Simulation summary

Hf-Ta-Ga compound HfTa$_{2}$Ga (Cmcm, orthorhombic) by DFT-r2SCAN → size of the Ga NMR quadrupolar coupling C$_{Q}$ 14.5 MHz, position of the highest-frequency peak in the gallium NQR spectrum 7.92 MHz
Tl(0001) on La2SiO5(100) (X1 oxyorthosilicate structure) by r2SCAN+rVV10 (remark: this method failed a lab check: a work of adhesion's change between two substrates) → work of separation 0.61 J m-2, work of adhesion W$_{ad}$ (at most 2γ_metal) 0.61 J m-2, angle of contact 72 °